Calculated properties

Formula	Symmetry	Case	Method	Average volume per atom [Å³ per atom]
trigonal AlIn<sub>2</sub>NSb<sub>2</sub>	#156	under 6 GPa pressure	GGA-PBEsol	23.3
triclinic IrRu<sub>2</sub>V	#1	-	r²SCAN	13.6